[r²SCAN with spin-orbit coupling] bismuth mercury fluoride (BiHgF3) [R3m, rhombohedral]: band gap with spin-orbit coupling in r2SCAN = 1.50 eV
[r²SCAN with spin-orbit coupling] HgTh(AsO4)2 [I-4m2]: band gap with spin-orbit coupling in r2SCAN = 2.66 eV